r2SCAN run on Au7AgCuSn3 in Imm2 finished: D(E) averaged from about 0.4 eV below to about 0.4 eV above E_F = 0.304 states/eV per atom
r²SCAN+rVV10 shifted to the HSE06 gap run on Te2Se in R3m finished: n_∞ = 5.03, optical permittivity ε_opt = 25.3, refractive index n (λ = 589 nm) = 6.13, optical birefringence (λ → ∞) = 0.477, 589 nm birefringence = 1.242, direct-transition absorption onset at α = 1 × 10⁴ cm⁻¹ = 1.04 eV
r2SCAN run on Zr2FeSi2 in P4/mbm finished: shear modulus of elasticity = 94 GPa, elastic modulus = 231 GPa
r²SCAN+U+rVV10 run on chromium(III) oxychloride in Pmmn finished: chromium 3d occupation number per atom = 4.1, band center ε_3d − E_VBM of occupied Cr states = -2.81 eV, oxygen 2p occupation number per atom = 5.0, band center ε_2p − E_VBM of occupied O states = -4.37 eV, chlorine 3p occupation number per atom = 5.4, band center ε_3p − E_VBM of occupied Cl states = -3.10 eV
r2SCAN run on Ba2SrTc2N6 in C2/m finished: electron m* (∥ c) = 0.87 m_e, electron effective mass along b = 1.6 m_e, effective electron mass along a* = 7.0 m_e
r2SCAN run on KRu2P2 in I4/mmm finished: volume-specific absorption cross-section σ_abs/V of a small sphere in H₂O (400–700 nm) = 12 μm²/μm³, volume-specific absorption cross-section σ_abs/V of a small sphere in H₂O (700–1350 nm) = 8.2 μm²/μm³
HSE06 run on Na3HoEr2Te6 in C2/m (remark: 4f levels left out) finished: calculated E_g = 1.8 eV
HSE06 run on Nb2Ti3C5 in C2/m, neutral antisite niobium on the titanium sublattice (site 1 of 2), 30-atom cell, from the pure elements (remark: doubtful: it includes the strain energy of another functional's geometry) finished: energy of formation = 0.7 eV
r2SCAN run on La3MgIr in P-1 finished: ΔE_f = -0.4 eV per atom
r²SCAN+rVV10 run on NH4AsO2 in P21/c finished: shear modulus of elasticity = 15.7 GPa, elastic modulus = 39.2 GPa, transverse contraction ratio = 0.25, calculated density = 2.81 g cm⁻³, inverse volume compressibility = 22.1 GPa, A_U = 1.3
r²SCAN+rVV10 shifted to the HSE06 gap run on C32H34N4O10 in P-1 finished: calculated onset energy in excess of the band gap E_g = 0.04 eV, direct-transition absorption onset at α = 10 × 10⁴ cm⁻¹ = 3.21 eV, absorption coefficient at 589 nm from direct transitions = 0.00 per μm, photovoltaic efficiency limit of a 0.5 μm film from direct optical transitions = 7.8 %
r2SCAN run on Hf3Pd in Cmcm finished: nearest-neighbour bond length d(Hf–Pd) = 2.71 angstrom
r²SCAN + SOC run on barium monogermanide in Cmcm (remark: The undoped crystal's own electrons and holes change the coefficient by 10 μV/K or more up to 10²⁰ per cm³ at 300 K, up to 10²¹ at 600 K and up to 10²¹ at 900 K, and the second set's often at heavier doping and lower temperature too. Those values, of which some even have their sign reversed, hang on the overlap, and on giving electrons and holes the same relaxation time. r2SCAN can close a real gap. HSE06 gives these bands no gap) finished: intrinsic carrier conc. (T = 300 K) = 3.2e+20 cm^-3, intrinsic carrier conc. (T = 600 K) = 3.8e+20 cm^-3, intrinsic carrier conc. (T = 900 K) = 4.8e+20 cm^-3
dielectric-dependent PBE0 run on 4H-SiC channel with an a-Tm0.8Ta0.2O1.7 dielectric (remark: a learned potential made the glass; 4f levels left out) finished: calculated insulator band gap = 5.850 eV
r²SCAN and r²SCAN+rVV10 run on Ga3AsTe2Se in Cm finished: refractive index for light polarized at θ = 35° from z and φ = 0° from x = 3.026, n (E ∥ b) = 3.110, refractive index for light polarized at θ = 55° from z and φ = 180° from x = 3.117
HSE06 run on kesterite Cu2BeSnSe4, antisite copper on the tin sublattice (remark: further charges may be stable) finished: (0/-) charge transition level above the VBM = 0.32 eV, (0/-) charge transition level below the CBM = 0.88 eV, (-/2-) charge transition level above the VBM = 0.81 eV, (-/2-) charge transition level below the CBM = 0.39 eV
r²SCAN+rVV10 run on Pd(100) on an AgLaOS(102) substrate finished: shortest interatomic distance across the interface = 2.07 angstrom, interfacial dipole = 1.00 eV
r2SCAN run on K2Cu2MgSe4 in C2/m finished: Bader volume averaged over K sites = 21.1 Å^3, Bader volume averaged over Cu sites = 13.5 Å^3, Bader volume averaged over Mg sites = 6.2 Å^3, Bader volume averaged over Se sites = 34.3 Å^3
r2SCAN run on CeThIr2P2 in P-3m1 finished: main component V_zz of the EFG tensor at Th = -17.2 ×10²¹ V/m², magnitude of the Th quadrupole coupling constant = 1297 MHz, highest NQR transition frequency for Th = 389 MHz, main component V_zz of the EFG tensor at P = -2.40 ×10²¹ V/m²
r²SCAN+rVV10 run on NaRuBr6 in P42/m finished: Néel temperature = 34 K, magnetic ordering temperature in the mean-field approximation = 88 K, Curie–Weiss θ = -71 K, width of the magnon spectrum = 18 meV, spin-wave velocity along the fastest direction = 12 km/s
r2SCAN run on 4H-SiC(000-1)–W2B interface finished: interface energy E_int = 2.84 J m-2
r2SCAN run on Nb3WIr4 in Pmmm finished: unscreened Drude plasma energy = 6.70 eV, minimum unscreened plasma energy over polarizations = 6.17 eV, lowest-energy plasmon = 13.43 eV, solar absorptance of an opaque sample = 37 %, luminous transmittance of a 10 nm thick film = 14 %, hyperbolic bandwidth = 0.00 eV
PBEsol run on Sc2LiCu2 in I4/mmm finished: elastic stiffness constant C33 = 62.89 GPa, elastic stiffness constant C44 = 43.46 GPa, ν (Hill average) = 0.259, aggregate compressional wave velocity V_P = 4.775 km/s, polycrystalline shear wave velocity = 2.723 km/s, Debye temperature derived from elastic moduli = 350.3 K
r²SCAN+rVV10 run on AgScTe2 in R-3m finished: volume = 26 Å³ per atom
PET-OMat-S (machine-learned potential) run on Mg3Ir2ZnSi2 in P3m1 finished: volume = 16 Å³ per atom
r2SCAN run on strontium tellurite in P21/c finished: ΔE_f = -2.2 eV per atom
r2SCAN run on La2Pd3Sn4Ge in P-4m2 finished: volume-specific absorption cross-section σ_abs/V of a small sphere in H₂O (400–700 nm) = 17 μm²/μm³, volume-specific absorption cross-section σ_abs/V of a small sphere in H₂O (700–1350 nm) = 5.7 μm²/μm³
r2SCAN run on La2NiRh3Sb4 in P-4m2 finished: La 5d partial density of states at the Fermi level per eV per La atom = 0.68, La 4f partial density of states at the Fermi level per eV per La atom = 0.12, Ni 3d partial density of states at the Fermi level per eV per Ni atom = 0.83, Rh 4d partial density of states at the Fermi level per eV per Rh atom = 0.59, Sb 5s partial density of states at the Fermi level per eV per Sb atom = 0.072, Sb 5p partial density of states at the Fermi level per eV per Sb atom = 0.33
r2SCAN run on NiRh6Ga in C2/m finished: volume = 13 Å³ per atom
HSE06 run on K3Ce(PO4)2 in P21/m finished: calculated E_g = 4.8 eV
r2SCAN run on ordered PdIn0.5Al0.5 in P63/mmc finished: volume = 17 Å³ per atom
optB88-vdW run on IrPd5As in P4/mmm finished: net spin moment = 0.2 Bohr magnetons per atom